First-principles data

| Crystal | Symmetry | Case | Method | Energy relative to the unstrained structure [meV per atom] | Uniaxial tensile stress (negative in compression) [GPa] |
|---|---|---|---|---|---|
| Cu2AgPS4 | Pmn21, no. 31 | +2.4% uniaxial strain along [010] | DFT (PBEsol) | 2.496 | 1.870 |